Simulation summary

When the Ge primary knock-on atom in GaN strained by +1.5% is calculated with VASP (LDA), the threshold electron energy for displacement is 535 keV, the EFP is 11.4 eV, the barrier height for the return path is 0.923 eV and the relaxation volume of the pair is 19.0 Å^3.